Simulation summary

formula, symmetry, theory, result
Hf2ZrN4, Cmcm, r2SCAN, "rms displacement at 298 K (Hf, a) 0.053 Å; rms displacement at 298 K (Hf, b) 0.054 Å; rms displacement at 298 K (Hf, c) 0.059 Å; rms displacement at 298 K (Zr, a) 0.059 Å; rms displacement at 298 K (Zr, b) 0.062 Å; rms displacement at 298 K (Zr, c) 0.073 Å"
Y-Mg-Ru compound Y2Mg2Ru, I4/mmm, r2SCAN, highest NQR line (Ru) 18.3 MHz